DFT results

formula, space group, functional, remark, magnetic moment per formula unit [μB]
magnesium zinc telluride (Mg3ZnTe4), P-43m, r2SCAN+rVV10, -, 0.00
lithium lutetium fluoride (LiLuF4), I41/a, r2SCAN0, -, 0.00
Ca-Ni-Cu compound Ca2Ni2Cu, Immm, r2SCAN+rVV10, -, 0.00
manganese fluoride (Mn3F8), C2/m, r2SCAN+U, -, 0.00
thallium cobalt scandium fluoride (TlCoScF6), C2/m, r2SCAN+U, -, 0.00
Ba-Cu compound BaCu2, P6/mmm, r2SCAN+rVV10, -, 0.00
Mn3Ir4Al, Pmmm, r2SCAN, -, 0.00
Ta3O4N, P321, r2SCAN, -, 0.00
hafnium titanium aluminum silicide (Hf11Ti35AlSi), Pm, r2SCAN, -, 0.00
potassium plutonium vanadium bromide (KPuVBr6), P-31c, r2SCAN+U+rVV10, -, 8.00
HfFeRuGa, I-4m2, r2SCAN, -, 0.00
Mn-Pd compound Mn7Pd9, I4/mmm, HSE06, -, 4.59
titanium vanadium molybdenum carbide (Ti3VMoC5), R3m, r2SCAN, -, 0.00
V2(CN2)N2, C2/m, r2SCAN, -, 0.00
barium niobium oxide (Ba3NbO6), P1, r2SCAN, -, 1.0
Ba-In compound BaIn6, R-3m, r2SCAN, -, 0.00
MnGeF6, P21/c, r2SCAN+U, -, 0.00
H12CuPbN2O6, P-1, PBEsol+D3, another spin order may be lower, 1.00
scandium nickel phosphide (Sc2Ni12P7), P-6, r2SCAN, -, 0.00
MgTcGe4, I4/mcm, r2SCAN, -, 0.00
La3Pt4Zn7, Immm, r2SCAN, -, 0.00
sodium zinc tin phosphide (Na2Zn3SnP4), Cm, r2SCAN+rVV10, -, 0.00
LiNb2O5(OH), Pmn21, r2SCAN+rVV10, -, 0.00
chromium titanium hafnium nitride (CrTi2HfN4), R3m, r2SCAN, another spin order may be lower, 2.36
Bi4Ti3O12, Aea2, r2SCAN, -, 0.00
Fe2PtPdNi4, Pmmm, LDA, another spin order may be lower, 8.96
Ti6BAs2, P-62m, r2SCAN, -, 0.00
Fe-Co-Mn-Ni compound Fe2CoMn2Ni, P4mm, PBEsol+SOC, another spin order may be lower, 14.03
Ca3Pd2Zn9, Immm, r2SCAN, -, 0.00
lithium magnesium nickel nitride (Li14MgNi3N6), P31m, r2SCAN, the magnetic order is undecided, 2.07
CoFe7, Fm-3m, r2SCAN, another spin order may be lower, 21.41
Cr-Rh compound CrRh4, I4/m, r2SCAN, -, 1.73